compound	functional	result
R-3m Bi3Se4(0001)/Pnnm PtO2(110)	r2SCAN+rVV10	shortest distance across 2.13 Å; interface dipole -2.17 eV
P6_3/mmc TiSe(10-10)/Fd-3m Si(111)	r2SCAN+rVV10	shortest distance across 2.41 Å
P6_3/mmc Ti2GaC(10-10)/P-4m2 InGaSb2(100) [zincblende (110)]	r2SCAN+rVV10	shortest distance across 2.38 Å; interface dipole -0.22 eV
Pm-3m HoHg(100) on Pbca HfO2(010)	r2SCAN+rVV10	shortest distance across 2.23 Å; interface dipole -0.22 eV
Fm-3m NdS(100) on Cmcm Sr2Ta2O7(010)	r2SCAN+rVV10	shortest distance across 2.32 Å; interface dipole -0.72 eV
P6_3/mmc MnBi(10-11)/I4/mmm Ba2ZnN2(101)	r2SCAN+rVV10	shortest distance across 1.94 Å; interface dipole 2.77 eV
Fm-3m Cu(100)/I4/mmm Ba4As2O(001)	r2SCAN+rVV10	shortest distance across 2.69 Å; interface dipole 2.37 eV
P6_3/mmc PdTe(10-10)/P6_3/mmc BaAgP(10-10)	r2SCAN+rVV10	shortest distance across 2.36 Å; interface dipole 1.24 eV